Simulation summary

At the r2SCAN level, ZrNiRhGa (I-4m2) shows an energy above hull (E_hull) of 91 meV/atom, a cohesive energy of 5.34 eV per atom, an electronic DOS g(E_F) of 0.22 per eV per atom, a bare linear specific-heat coefficient γ_b of 2.08 mJ/(mol K²) and a ρ of 9.04 g/cm³.
At the r2SCAN level, tetragonal GaMg3Ba2Ge4 (P-4m2, no. 115) shows an energy above hull (E_hull) of 57 meV/atom, a cohesive energy of 3.24 eV per atom, an electronic DOS g(E_F) of 0.20 per eV per atom, a bare linear specific-heat coefficient γ_b of 4.7 mJ/(mol K²) and a ρ of 4.85 g/cm³.
According to r2SCAN, cubic InPtSr2O6 (Fm-3m, no. 225) has an energy above hull (E_hull) of 56 meV/atom, a cohesive energy of 4.78 eV per atom, an electronic DOS g(E_F) of 0.38 per eV per atom, a bare linear specific-heat coefficient γ_b of 9.1 mJ/(mol K²), a ρ of 7.27 g/cm³ and a heat of formation with spin-orbit effects included of -1.931 eV per atom.
According to r2SCAN, trigonal Ag2PtY3 (P-3m1, no. 164) has an energy above hull (E_hull) of 14 meV/atom, a cohesive energy of 4.62 eV per atom, an electronic DOS g(E_F) of 0.49 per eV per atom, a bare linear specific-heat coefficient γ_b of 6.96 mJ/(mol K²), a ρ of 8.25 g/cm³ and a heat of formation with spin-orbit effects included of -0.656 eV per atom.
At the r2SCAN level, orthorhombic Pt3Ca4Ge (Pmm2, no. 25) shows an energy above hull (E_hull) of 74 meV/atom, a cohesive energy of 4.56 eV per atom, an electronic DOS g(E_F) of 0.47 per eV per atom, a bare linear specific-heat coefficient γ_b of 8.88 mJ/(mol K²), a ρ of 7.12 g/cm³ and a heat of formation with spin-orbit effects included of -0.863 eV per atom.
According to r2SCAN, rhombohedral Ti2P3O12 (R-3c, no. 167) has an energy above hull (E_hull) of 55 meV/atom, a cohesive energy of 5.77 eV per atom, an electronic DOS g(E_F) of 0.43 per eV per atom, a bare linear specific-heat coefficient γ_b of 17.2 mJ/(mol K²) and a ρ of 2.72 g/cm³.
According to r2SCAN+U, Ac2MnScO6 (P4/mmm) has an energy above hull (E_hull) of 49 meV/atom, an electronic DOS g(E_F) of 0.06 per eV per atom, a bare linear specific-heat coefficient γ_b of 1.3 mJ/(mol K²), a ρ of 8.21 g/cm³ and a heat of formation with spin-orbit effects included of -3.411 eV per atom.
According to r2SCAN, Nb10Ga3Sn3 (Fmm2) has an energy above hull (E_hull) of 7 meV/atom, a cohesive energy of 5.50 eV per atom, an electronic DOS g(E_F) of 0.65 per eV per atom, a bare linear specific-heat coefficient γ_b of 24.5 mJ/(mol K²), a ρ of 8.62 g/cm³ and a heat of formation with spin-orbit effects included of -0.335 eV per atom.
At the r2SCAN level, SrCu3Se3 (R-3) shows an energy above hull (E_hull) of 54 meV/atom, a cohesive energy of 3.77 eV per atom, an electronic DOS g(E_F) of 0.57 per eV per atom, a bare linear specific-heat coefficient γ_b of 9.31 mJ/(mol K²) and a ρ of 5.64 g/cm³.
At the r2SCAN level, cubic Ru12Th11C18 (I-43m, no. 217) shows an energy above hull (E_hull) of 0.0 meV/atom, a cohesive energy of 7.17 eV per atom, an electronic DOS g(E_F) of 0.34 per eV per atom, a bare linear specific-heat coefficient γ_b of 33.2 mJ/(mol K²), a ρ of 10.5 g/cm³ and a heat of formation with spin-orbit effects included of -0.386 eV per atom.
At the r2SCAN level, monoclinic Pt4ZrHf3 (Pm, no. 6) shows an energy above hull (E_hull) of 19 meV/atom, a cohesive energy of 7.14 eV per atom, an electronic DOS g(E_F) of 0.60 per eV per atom, a bare linear specific-heat coefficient γ_b of 11.36 mJ/(mol K²), a ρ of 15.57 g/cm³ and a heat of formation with spin-orbit effects included of -1.199 eV per atom.
At the r2SCAN level, Hf2SnSb3 (P-4m2) shows an energy above hull (E_hull) of 37 meV/atom, a cohesive energy of 4.35 eV per atom, an electronic DOS g(E_F) of 0.31 per eV per atom, a bare linear specific-heat coefficient γ_b of 4.44 mJ/(mol K²), a ρ of 9.77 g/cm³ and a heat of formation with spin-orbit effects included of -0.410 eV per atom.
At the r2SCAN level, monoclinic Zn6Pt2Ir (C2/m, no. 12) shows an energy above hull (E_hull) of 76 meV/atom, a cohesive energy of 3.40 eV per atom, an electronic DOS g(E_F) of 0.23 per eV per atom, a bare linear specific-heat coefficient γ_b of 4.86 mJ/(mol K²), a ρ of 12.81 g/cm³ and a heat of formation with spin-orbit effects included of -0.351 eV per atom.
At the r2SCAN level, tetragonal CuRh4Y5 (P4/mmm, no. 123) shows an energy above hull (E_hull) of 12 meV/atom, a cohesive energy of 5.37 eV per atom, an electronic DOS g(E_F) of 0.49 per eV per atom, a bare linear specific-heat coefficient γ_b of 11.6 mJ/(mol K²) and a ρ of 7.58 g/cm³.
According to r2SCAN+rVV10, orthorhombic Sr3Sb (Pnma, no. 62) has an energy above hull (E_hull) of 75 meV/atom, a cohesive energy of 2.90 eV per atom, an electronic DOS g(E_F) of 0.33 per eV per atom, a bare linear specific-heat coefficient γ_b of 3.08 mJ/(mol K²), a ρ of 3.73 g/cm³ and a heat of formation with spin-orbit effects included of -0.741 eV per atom.
According to r2SCAN, cubic Al2CuFe (Fm-3m, no. 225) has an energy above hull (E_hull) of 24 meV/atom, a cohesive energy of 4.17 eV per atom, an electronic DOS g(E_F) of 0.32 per eV per atom, a bare linear specific-heat coefficient γ_b of 3.04 mJ/(mol K²) and a ρ of 5.72 g/cm³.